DFT results

Calculations on Cs$_3$F$_7$Pb$_2$ in C2/c with r2SCAN meta-GGA yield a unit cell volume of 1134 Å³ and a number of atoms in the cell of 48.

With GGA-PBEsol, we obtain for face-centered cubic Ru a conventional cell volume of 53.50 Å³ and a number of atoms in the cell of 4.

With r²SCAN+U, we obtain for F$_3$LiMn in R3c a cell volume (hexagonal axes) of 329.1 Å³, a number of formula units Z of 6 and a volume per atom of 10.97 Å³.

With r2SCAN meta-GGA, we obtain for Ge$_2$IrMnYb in I$\bar{4}$m2 a unit cell volume (Z = 2) of 174.9 Å³.

Calculations on Ag$_2$NiRu in Fm$\bar{3}$m with GGA-PBEsol yield a cell volume of 232.8 Å³, a number of formula units Z of 4 and a volume per atom of 14.55 Å³.

With GGA-PBE, we obtain for In$_2$PSb in R$\bar{3}$m a unit-cell volume (hexagonal axes) of 300.7 Å³ and a number of formula units Z of 3.

Calculations on Ga$_2$MgN$_4$Pb in I$\bar{4}$2m with PET-OMAD-S (machine-learned potential) yield a unit cell volume of 209.5 Å³ and a number of formula units Z of 2.

With GFN1-xTB (tight binding), we obtain for Al$_3$As$_3$GaP in Pm a conventional cell volume of 175.7 Å³, a number of formula units Z of 1 and a volume per atom of 21.96 Å³.

Calculations on SSe$_2$Te$_3$Zn$_6$ in Pmm2 with Stillinger-Weber (force field) yield a unit cell volume of 302.0 Å³, a number of formula units Z of 1 and a volume per atom of 25.17 Å³.

Calculations on Cd2CoFeO6 in P21/c with r²SCAN+U yield a conventional cell volume (Z = 2) of 210.4 Å³.

With r2SCAN meta-GGA, we obtain for HfMnPdRh in F-43m a unit-cell volume (Z = 4) of 258.4 Å³.

With MACE-MPA-0 (machine-learned potential), we obtain for AlInS$_3$ in R3c a unit cell volume (hexagonal axes, Z = 6) of 595.3 Å³.

Calculations on manganosite (MnO) with r²SCAN+U yield a cell volume V of 87.68 Å³ and a number of formula units Z of 4.

Calculations on AgAlGeSe$_4$ in I$\bar{4}$ with r²SCAN+rVV10 yield a unit cell volume of 347.8 Å³ and a number of formula units Z of 2.

Calculations on BiFO$_4$S in Pnma with r2SCAN meta-GGA yield a cell volume of 403.2 Å³ and a number of formula units Z of 4.

With HSE06 hybrid DFT, we obtain for InNbO$_6$Pb$_2$ in R3 a volume of the unit cell (hexagonal axes, Z = 3) of 417.0 Å³.

Calculations on Sr2AsPF2 in Pm with GGA-PBEsol (remark: doubtful: it relaxed to a cell whose proportions differ from the given one's by over 8%) yield a volume of the unit cell of 116.5 Å³ and a number of atoms in the cell of 6.

With GGA-PBEsol, we obtain for PbSnSeTe in R3m a unit cell volume (hexagonal axes) of 356.4 Å³, a number of atoms in the cell of 12 and a volume per atom of 29.70 Å³.

With revPBE, we obtain for breithauptite (NiSb) in P6$_3$/mmc a volume of the conventional unit cell of 71.79 Å³, a number of formula units Z of 2 and a volume per atom of 17.95 Å³.

Calculations on La$_6$O$_{12}$TiV in P$\bar{6}$2m with PET-OMat-S (machine-learned potential) yield a unit cell volume (20 atoms) of 408.4 Å³.

Calculations on AgAlAu$_4$La$_2$ in R$\bar{3}$m with GGA-PBE yield a unit-cell volume (hexagonal axes, 24 atoms) of 544.9 Å³.

With GGA-PBE, we obtain for KCu4AsS4 in P21 a unit-cell volume of 400.4 Å³ and a number of atoms in the cell of 20.

With GGA-PBE, we obtain for B$_2$O$_6$PbTi in Pmn2$_1$ a volume of the conventional unit cell of 256.8 Å³ and a number of formula units Z of 2.

Calculations on antifluorite Li$_2$S in Fm$\bar{3}$m with PET-MAD-S 1.6 (machine-learned potential) yield a cell volume (12 atoms) of 184.1 Å³.

Calculations on Y3AlN in Pm-3m with r2SCAN meta-GGA yield a cell volume of 108.5 Å³, a number of atoms in the cell of 5 and a volume per atom of 21.69 Å³.

With rev-vdW-DF2, we obtain for ordered GeS$_{0.125}$Se$_{0.625}$Te$_{0.25}$ in Pm a cell volume of 390.2 Å³ and a number of atoms in the cell of 16.

With MACE-MPA-0 (machine-learned potential), we obtain for Ba$_3$MgO$_4$ in Pmmm a cell volume (8 atoms) of 153.6 Å³ and a volume per atom of 19.19 Å³.

With r2SCAN meta-GGA, we obtain for AgNb$_3$PtW$_3$ in Pmmm a unit-cell volume of 133.4 Å³, a number of formula units Z of 1 and a volume per atom of 16.67 Å³.

Calculations on Cu$_3$Ga in Fm$\bar{3}$m with WC yield a cell volume V of 195.3 Å³ and a number of formula units Z of 4.

With GGA-PBEsol, we obtain for GaLuO$_3$ in R$\bar{3}$ a unit cell volume (hexagonal axes, Z = 6) of 344.5 Å³.

With r2SCAN meta-GGA, we obtain for RbAgSnBi2 in I4/mmm a conventional cell volume (Z = 4) of 673.4 Å³.

Calculations on O$_6$PbY$_2$Zr in R32 with MACE-MPA-0 (machine-learned potential) yield a unit cell volume (hexagonal axes) of 457.8 Å³ and a number of atoms in the cell of 30.